First-principles data

| Formula | Symmetry | Theory | Result |
|---|---|---|---|
| 2H-SnS2 | - | r²SCAN+rVV10 | dNN(Sn–S) 2.57 Å |
| AgNiSe3 | C2/m, #12 | r2SCAN | dNN(Ni–Se) 2.39 Å; dNN(Ag–Se) 2.65 Å |
| Rb2NiIO6 | C2/m | r2SCAN | dNN(I–O) 1.86 Å; dNN(Ni–O) 1.90 Å; dNN(Rb–O) 3.04 Å |
| MgIn2Bi | P4/mmm, #123 | r²SCAN+rVV10 | nearest-neighbour spacing d(In–In) 3.12 Å; dNN(Mg–Bi) 3.12 Å |
| FeGeAsO | Pmc21, #26 | r2SCAN | dNN(Fe–O) 2.01 Å; dNN(Ge–O) 2.08 Å; dNN(Fe–As) 2.40 Å |
| ordered LaGa2.5Al1.5 | Ibam, #72 | r2SCAN | dNN(Ga–Al) 2.51 Å; nearest-neighbour spacing d(Ga–Ga) 2.61 Å; dNN(La–Ga) 3.30 Å |
| Mg3Pt2Ga | Fd-3m, #227 | r2SCAN | dNN(Pt–Ga) 2.63 Å; dNN(Mg–Pt) 2.68 Å |
| Cs2BH4 | P21/m, #11 | r²SCAN+rVV10 | dNN(B–H) 1.23 Å; dNN(Cs–H) 3.07 Å |
| NiPd3Zn4 | I4/mmm, #139 | r2SCAN | dNN(Ni–Zn) 2.57 Å; dNN(Pd–Zn) 2.57 Å |
| Sr2AsI | R-3m, #166 | r²SCAN+rVV10 | dNN(Sr–As) 3.07 Å; dNN(Sr–I) 3.53 Å |
| YVSeS3 | P-1 | r²SCAN+rVV10 | dNN(V–S) 2.15 Å; dNN(V–Se) 2.23 Å; dNN(Y–S) 2.77 Å |
| Yb5Co4Si14 | P21/c | r2SCAN | dNN(Co–Si) 2.26 Å; nearest-neighbour spacing d(Si–Si) 2.33 Å; dNN(Yb–Si) 2.87 Å |
| MgCu2Al5 | Immm, #71 | r2SCAN | dNN(Cu–Al) 2.50 Å; dNN(Mg–Cu) 2.90 Å |
| PbSb2O6-type SrSb2O6 | P-31m, #162 | r2SCAN | dNN(Sb–O) 1.99 Å; dNN(Sr–O) 2.55 Å |
| YFeCo | Imma | r2SCAN | dNN(Fe–Co) 2.56 Å; dNN(Y–Co) 2.92 Å |
| Zr6C5 | C2/m, #12 | r2SCAN | dNN(Zr–C) 2.25 Å |
| CaSi | Cmcm, #63 | r2SCAN | nearest-neighbour spacing d(Si–Si) 2.40 Å; dNN(Ca–Si) 3.08 Å |
| Sr2SnSe2S2 | P21/m, #11 | r²SCAN+rVV10 | dNN(Sn–S) 2.40 Å; dNN(Sn–Se) 2.48 Å; dNN(Sr–S) 3.06 Å |
| Hf6CO | C2/m | r2SCAN | dNN(Hf–C) 2.23 Å; dNN(Hf–O) 2.25 Å |
| Sr2RhPdAl4 | Amm2, #38 | r2SCAN | dNN(Rh–Al) 2.53 Å; dNN(Pd–Al) 2.57 Å; dNN(Sr–Rh) 3.02 Å; dNN(Sr–Pd) 3.05 Å |
| Sc2Co3Si | R-3m | r2SCAN | dNN(Co–Si) 2.41 Å; dNN(Sc–Co) 2.84 Å |
| HfCo4Zn | F-43m, #216 | r2SCAN | nearest-neighbour spacing d(Co–Co) 2.38 Å; dNN(Co–Zn) 2.80 Å; dNN(Hf–Co) 2.80 Å |
| La14AlSn | P4/mmm, #123 | r2SCAN | dNN(La–Al) 3.56 Å; nearest-neighbour spacing d(La–La) 3.58 Å; dNN(La–Sn) 3.60 Å |
| TiIr5Al4 | P4/mmm, #123 | r2SCAN | dNN(Ir–Al) 2.57 Å; dNN(Ti–Ir) 2.74 Å |
| Rb3AgPu2Se6 | C2/m, #12 | r²SCAN+rVV10 | dNN(Pu–Se) 2.84 Å; dNN(Ag–Se) 2.91 Å; dNN(Rb–Se) 3.37 Å |
| ScHf2Pd2 | P4/mbm, #127 | r2SCAN | dNN(Hf–Pd) 2.75 Å; dNN(Sc–Pd) 3.01 Å |
| PdCr2S4 | Fd-3m, #227 | r2SCAN | dNN(Pd–S) 2.35 Å; dNN(Cr–S) 2.39 Å |
| C24H20BRb | I-42m, #121 | r²SCAN+rVV10 | dNN(C–H) 1.08 Å; nearest-neighbour spacing d(C–C) 1.39 Å; dNN(B–C) 1.64 Å; dNN(Rb–C) 3.24 Å |
| CaMo6Te8 | R-3 | r²SCAN+rVV10 | nearest-neighbour spacing d(Mo–Mo) 2.69 Å; dNN(Mo–Te) 2.69 Å; dNN(Ca–Te) 3.01 Å |
| La2Ir2Si2B | C2/m, #12 | r2SCAN | dNN(Ir–B) 1.96 Å; dNN(Ir–Si) 2.40 Å; dNN(La–B) 2.84 Å |
| Ba3PbV4O14 | P-1, #2 | r2SCAN | dNN(V–O) 1.65 Å; dNN(Pb–O) 2.33 Å; dNN(Ba–O) 2.69 Å |
| NiSiAsP2 | Cm, #8 | r2SCAN | dNN(Ni–Si) 2.25 Å; nearest-neighbour spacing d(P–P) 2.25 Å; dNN(As–P) 2.36 Å |